Simulation summary

Q: What does WC give for tetragonal GaNaSe2 (#140)?
A: The volume of the unit cell (Z = 4) is 365.7 Å³.

Q: What does LDA give for tetragonal Ni2TaSi2 (#139)?
A: The volume of the unit cell is 123.7 Å³ and the number of atoms in the cell is 10.

Task: estimate the MACE-MPA-0 (machine-learned potential) result for Co3Ni (P-6m2).
Answer: volume of the unit cell 43.51 Å³ and number of atoms in the cell 4

Q: What does r2SCAN give for CsSn2Br5 (I4/mcm)?
A: The volume of the unit cell (Z = 4) is 1151 Å³ and the volume per atom is 35.97 Å³.

Q: What does r²SCAN+rVV10 give for monoclinic Rh2Ba6P (#12)?
A: The volume of the unit cell is 650.0 Å³ and the number of formula units Z is 2.

Q: What does PBEsol give for hexagonal AuB3 (#187)?
A: The volume of the unit cell is 37.11 Å³ and the number of atoms in the cell is 4.

Task: estimate the PBE+D3 result for La2Cu2Ag (P4/mbm).
Answer: volume of the unit cell (10 atoms) 232.4 Å³

Q: What does PBEsol give for orthorhombic PdSr2O3 (#71)?
A: The volume of the unit cell (Z = 2) is 176.8 Å³ and the volume per atom is 14.73 Å³.

Task: estimate the MACE-MPA-0 (machine-learned potential) result for MgZn4O5 (I4/mmm).
Answer: volume of the unit cell (20 atoms) 201.9 Å³

Q: What does PBEsol give for tetragonal Al8Fe4Hf (#139)?
A: The volume of the unit cell (26 atoms) is 355.1 Å³.

Q: What does r2SCAN give for monoclinic Pd8ZrMg2 (#12)?
A: The volume of the unit cell (22 atoms) is 345.0 Å³.

Q: What does PBE give for Ruddlesden–Popper TiLaKO4?
A: The volume of the unit cell (14 atoms) is 203.4 Å³.

Task: estimate the rev-vdW-DF2 result for monoclinic Sn2Ge3Te5 (#12).
Answer: volume of the unit cell 605.2 Å³ and number of formula units Z 2

Task: estimate the r²SCAN0 result for beta-K3AlF6 (I4/m).
Answer: volume of the unit cell 1489 Å³ and number of formula units Z 10

Q: What does BEEF-vdW give for cubic TaTl3S4 (#217)?
A: The volume of the unit cell (16 atoms) is 502.6 Å³.

Task: estimate the r²SCAN+rVV10 result for orthorhombic Fr4SF2 (#65).
Answer: volume of the unit cell 499.5 Å³ and number of atoms in the cell 14

Q: What does PBEsol+D3(BJ) give for trigonal ZnCdMg2O4 (#156)?
A: The volume of the unit cell is 102.1 Å³ and the number of formula units Z is 1.

Q: What does r2SCAN give for monoclinic InScNa2S4 (#10)?
A: The volume of the unit cell is 164.8 Å³ and the number of atoms in the cell is 8.

Q: What does optB88-vdW give for orthorhombic Rh2Nb (#65)?
A: The volume of the unit cell (Z = 4) is 183.0 Å³.

Q: What does rigid-ion Morse (force field) give for Sc2TiGeO7 (Cm)?
A: The volume of the unit cell (Z = 2) is 284.1 Å³.

Task: estimate the PET-OMat-S (machine-learned potential) result for orthorhombic Pt2PdTe3 (#36).
Answer: volume of the unit cell (Z = 4) 535.1 Å³

Q: What does PET-MAD-S 1.6 (machine-learned potential) give for trigonal Pd2PtCoSi5 (#156)?
A: The volume of the unit cell is 136.9 Å³ and the number of atoms in the cell is 9.

Q: What does PBE give for orthorhombic VHfO4 (#65)?
A: The volume of the unit cell (Z = 2) is 136.6 Å³.

Task: estimate the r²SCAN+rVV10 result for monoclinic C6H20Cl2N4O4S (#15).
Answer: volume of the unit cell 1311 Å³ and number of atoms in the cell 148

Task: estimate the r²SCAN+rVV10 result for orthorhombic NbCsB2O6 (#31).
Answer: volume of the unit cell 289.8 Å³ and number of formula units Z 2

Task: estimate the HSE06 result for triclinic InMn4Cu7Ge4Se16 (#1).
Answer: volume of the unit cell 757.8 Å³ and number of atoms in the cell 32

Task: estimate the PBEsol result for YInS2 (R-3m).
Answer: volume of the unit cell (hexagonal axes, 12 atoms) 293.9 Å³

Q: What does r2SCAN give for cubic ZnMo3 (#223)?
A: The volume of the unit cell is 119.9 Å³, the number of formula units Z is 2 and the volume per atom is 14.99 Å³.

Task: estimate the r²SCAN+rVV10 result for monoclinic ordered Cs0.25Rb0.25Li1.5S (#8).
Answer: volume of the unit cell 502.6 Å³ and number of atoms in the cell 24

Task: estimate the LDA result for hexagonal SbS (#186).
Answer: volume of the unit cell (Z = 2) 108.9 Å³ and volume per atom 27.22 Å³

Task: estimate the PET-OMAD-S (machine-learned potential) result for monoclinic Cd4Ge4As3P5 (#8).
Answer: volume of the unit cell 761.5 Å³, number of formula units Z 2 and volume per atom 23.80 Å³

Q: What does r²SCAN+rVV10 give for orthorhombic Ra3Ge2Si2Se (#46)?
A: The volume of the unit cell is 1055 Å³ and the number of formula units Z is 4.